First-principles data

Q: What does r²SCAN give for Zr3Co8Ga intermetallic [#160]?
A: The shear modulus of elasticity is 45 GPa and the elastic modulus is 123 GPa.

Task: estimate the r²SCAN result for Cu2MgGeSe4 [I-42m].
Answer: shear modulus of elasticity 25 GPa and elastic modulus 66 GPa